First-principles data

crystal; space group; system; functional; surface energy [J/m2]
AgCuCdSiTe4; I-4; (103) surface; r2SCAN; 0.34